DFT results

formula  space group  theory  remark  result
Ni<sub>4</sub>CuZn<sub>5</sub>  P4/mmm  r2SCAN  -  11 component of the elastic stiffness tensor in Voigt notation 235 GPa; 12 component of the elastic stiffness tensor in Voigt notation 99.0 GPa; 13 component of the elastic stiffness tensor in Voigt notation 152 GPa; 33 component of the elastic stiffness tensor in Voigt notation 175 GPa; 44 component of the elastic stiffness tensor in Voigt notation 114 GPa; 66 component of the elastic stiffness tensor in Voigt notation 71.0 GPa
Sn<sub>6</sub>As<sub>2</sub>Te<sub>3</sub>Se  C2/m  r2SCAN+rVV10  -  46 component of the elastic stiffness tensor in Voigt notation -6.9 GPa
monoclinic HfF<sub>4</sub>  -  r2SCAN  -  44 component of the elastic stiffness tensor in Voigt notation 106 GPa; 55 component of the elastic stiffness tensor in Voigt notation 87.6 GPa; 66 component of the elastic stiffness tensor in Voigt notation 90.7 GPa; 15 component of the elastic stiffness tensor in Voigt notation -31.6 GPa; 25 component of the elastic stiffness tensor in Voigt notation -8.3 GPa; 35 component of the elastic stiffness tensor in Voigt notation -24.8 GPa
C<sub>6</sub>H<sub>8</sub>CaO<sub>7</sub>  C2/m  r2SCAN+rVV10  elastically unstable  44 component of the elastic stiffness tensor in Voigt notation -1.7 GPa; 55 component of the elastic stiffness tensor in Voigt notation 20.5 GPa; 66 component of the elastic stiffness tensor in Voigt notation 25.6 GPa; 15 component of the elastic stiffness tensor in Voigt notation 19.4 GPa; 25 component of the elastic stiffness tensor in Voigt notation 2.3 GPa; 35 component of the elastic stiffness tensor in Voigt notation 17.0 GPa
α-PbO2-type MnF<sub>2</sub>  -  r2SCAN+U  -  11 component of the elastic stiffness tensor in Voigt notation 108 GPa; 12 component of the elastic stiffness tensor in Voigt notation 75.4 GPa; 13 component of the elastic stiffness tensor in Voigt notation 75.8 GPa; 22 component of the elastic stiffness tensor in Voigt notation 101 GPa; 23 component of the elastic stiffness tensor in Voigt notation 51.6 GPa; 33 component of the elastic stiffness tensor in Voigt notation 120 GPa
V2Fe4Al3  P-3m1  r2SCAN  -  11 component of the elastic stiffness tensor in Voigt notation 297 GPa; 12 component of the elastic stiffness tensor in Voigt notation 88.6 GPa; 13 component of the elastic stiffness tensor in Voigt notation 45.6 GPa; 33 component of the elastic stiffness tensor in Voigt notation 343 GPa; 44 component of the elastic stiffness tensor in Voigt notation 77.7 GPa; 14 component of the elastic stiffness tensor in Voigt notation 33.4 GPa
C<sub>30</sub>H<sub>24</sub>Cl<sub>6</sub>N<sub>4</sub>O<sub>8</sub>Zn<sub>2</sub>  P-1  r2SCAN+rVV10  -  24 component of the elastic stiffness tensor in Voigt notation -2.8 GPa; 25 component of the elastic stiffness tensor in Voigt notation 0.3 GPa; 26 component of the elastic stiffness tensor in Voigt notation 9.4 GPa; 34 component of the elastic stiffness tensor in Voigt notation 6.2 GPa; 35 component of the elastic stiffness tensor in Voigt notation -0.7 GPa; 36 component of the elastic stiffness tensor in Voigt notation -2.1 GPa
CsSrVO4  P21/m  r2SCAN  elastically unstable  11 component of the elastic stiffness tensor in Voigt notation 75.2 GPa; 12 component of the elastic stiffness tensor in Voigt notation 14.5 GPa; 13 component of the elastic stiffness tensor in Voigt notation 16.5 GPa; 22 component of the elastic stiffness tensor in Voigt notation 41.1 GPa; 23 component of the elastic stiffness tensor in Voigt notation 15.6 GPa; 33 component of the elastic stiffness tensor in Voigt notation 46.1 GPa